Computed values

According to SevenNet-l3i5 (machine-learned potential), LiAg$_2$SO$_4$F (space group P$\bar{4}$2m, #111) has a volume of the conventional unit cell (Z = 1) of 121.7 Å³.

According to DFT-r2SCAN, samarium monoaluminate perovskite has a cell volume V of 208.8 Å³ and a number of formula units Z of 4.

According to DFT-PBE, GeBiSbSe$_4$ (space group I$\bar{4}$m2, #119) has a conventional cell volume (14 atoms) of 383.6 Å³.

At the DFT-PBEsol level, Cu2SnS3 (space group Immm) shows a cell volume of 196.3 Å³ and a number of atoms in the cell of 12.

According to MACE-MPA-0 (machine-learned potential), Co2PdNi (space group R-3m) has a cell volume V (hexagonal axes, 24 atoms) of 294.7 Å³.

At the DFT-PBEsol level, YMnSb$_2$ (space group P4/nmm, #129) shows a conventional cell volume (Z = 2) of 179.2 Å³ and a volume per atom of 22.40 Å³.

At the WC level, In$_4$SbP$_3$ (space group P$\bar{4}$3m, #215) shows a unit cell volume (8 atoms) of 219.1 Å³ and a volume per atom of 27.38 Å³.

At the DFT-PBE level, Y$_4$S$_5$O (space group Cm, #8) shows a volume of the conventional unit cell of 442.5 Å³, a number of formula units Z of 2 and a volume per atom of 22.12 Å³.

According to DFT-PBEsol, CuAgTl$_2$Sn$_4$P$_8$ (space group C2, #5) has a unit-cell volume (32 atoms) of 774.4 Å³.

At the DFT-r2SCAN level, Nb$_3$AuB$_4$ (space group Pmmm, #47) shows a volume of the unit cell (8 atoms) of 91.12 Å³.

At the DFT-PBEsol level, ZrW$_2$AlC$_2$ (space group P6$_3$/mmc, #194) shows a unit cell volume (12 atoms) of 154.5 Å³.

According to DFT-r2SCAN, KCa$_4$Fe$_2$TiSbO$_{11}$ (space group P2$_1$, #4) has a conventional cell volume of 558.4 Å³ and a number of formula units Z of 2.

At the DFT-PBEsol level, IrGaGe$_2$ (space group Cmcm, #63) shows a conventional cell volume of 261.6 Å³ and a number of atoms in the cell of 16.

According to DFT-PBEsol, MgCdSe$_2$ (space group R$\bar{3}$m, #166) has a unit cell volume (hexagonal axes, 12 atoms) of 256.6 Å³.

At the HISS level, Sc$_3$CoAg$_2$ (space group Cmmm, #65) shows a volume of the conventional unit cell of 442.5 Å³ and a number of formula units Z of 4.

At the DFT-PBEsol level, MgCd3S4 (space group P3m1) shows a unit cell volume of 193.4 Å³ and a number of formula units Z of 1.